compound, symmetry, method, total magnetic moment per formula unit [μB]
TaWTe, P4/nmm, optB86b-vdW, 0.00
Rh(AsF6)F2, "P-1, triclinic", r²SCAN+rVV10, 0.00
SrMg2RuH8, "P-3m1, trigonal", DFT-r2SCAN, 0.00
Li3GaP2, "Cmce, orthorhombic", r²SCAN+rVV10, 0.00